According to r²SCAN, Sm3Mg4Ga4 (Immm) (remark: 4f moments left out) has a net moment of 0.00 μB per formula unit.
According to r²SCAN, NaAs3Te2 (P-3m1) has a net moment of 0.00 μB per formula unit.
At the mBEEF level, Fe2YO (Imma) (remark: doubtful: the cells may be in different spin or electronic states, so their differences needn't come from the stated change) shows a net moment of 0.39 μB per formula unit.
At the r²SCAN+U level, BaV10O17 (C2/c) shows a net moment of 10.00 μB per formula unit.
According to GGA-PBEsol, Co2NiCu (P2_1/m) (remark: another spin order may be lower) has a net moment of 3.70 μB per formula unit.
According to r²SCAN, Sr(OH)Cl (P6_3mc) has a net moment of 0.00 μB per formula unit.
According to PBE+U, LiMnOF3 (P2_1) (remark: another spin order may be lower) has a net moment of 3.0 μB per formula unit.
At the r²SCAN level, Ba6Al2O9 (I4/m) shows a net moment of 0.00 μB per formula unit.
At the r²SCAN+rVV10 level, CsPd2Pb (P4/nmm) shows a net moment of 0.00 μB per formula unit.
According to r²SCAN+rVV10, Cs3KNa2Y2(O2)F10 (C2/c) has a net moment of 0.00 μB per formula unit.
According to r²SCAN, SrY2ZnO5 (Pna2_1) has a net moment of 0.00 μB per formula unit.
At the GGA-PBE level, Sr2FeNbO6 (P4/mmm) (remark: not the ground state) shows a net moment of 3.85 μB per formula unit.
According to r²SCAN, SrHg4 (Imma) has a net moment of 0.00 μB per formula unit.
According to r²SCAN, Nd2O2Te (I4/mmm) (remark: 4f moments left out) has a net moment of 0.00 μB per formula unit.
According to r²SCAN, KWO3F (P-6) has a net moment of 0.00 μB per formula unit.
According to r²SCAN, CsBaAu4 (P6/mmm) has a net moment of 0.00 μB per formula unit.
At the r²SCAN level, RbNbS2 (P6_3/mmc) shows a net moment of 0.00 μB per formula unit.
According to r²SCAN, Zn2SiO4 (P4_122) has a net moment of 0.00 μB per formula unit.
According to r²SCAN+rVV10, CrS (C2/c) has a net moment of 0.00 μB per formula unit.
At the r²SCANh level, Al5C3N (P6_3mc) shows a net moment of 0.00 μB per formula unit.
At the r²SCAN level, Ta3Fe2Si (C2) (remark: the magnetic order is undecided) shows a net moment of 1.36 μB per formula unit.
At the r²SCAN level, Tm2Au2Sn (P42/mnm) (remark: 4f moments left out) shows a net moment of 0.00 μB per formula unit.
According to r²SCAN, Cu2MoO5 (P-1) has a net moment of 0.00 μB per formula unit.
At the r²SCAN level, W6OsBe (Pm-3) shows a net moment of 0.00 μB per formula unit.
According to r²SCAN+rVV10, AlSbSe3 (Cmc21) has a net moment of 0.00 μB per formula unit.
At the HSE06+D3 level, Pm2Ga2Se (R-3m) (remark: 4f moments left out) shows a net moment of 0.00 μB per formula unit.
According to r²SCAN+rVV10, Rb2GeCl6 (Fm-3m) has a net moment of 0.00 μB per formula unit.
At the r²SCAN+rVV10 level, SrNi3Ge2 (P6_3/mmc) shows a net moment of 0.00 μB per formula unit.
According to r²SCAN, BaAuO2 (P6_3/mmc) has a net moment of 1.0 μB per formula unit.
According to GGA-PBEsol, TiAl2Si (I-4m2) has a net moment of 0.00 μB per formula unit.
According to r²SCAN+rVV10, TlPd2S3 (R-3m) has a net moment of 0.00 μB per formula unit.
At the r²SCAN+rVV10 level, Rb3(OH)3·2H2O (Pm) shows a net moment of 0.00 μB per formula unit.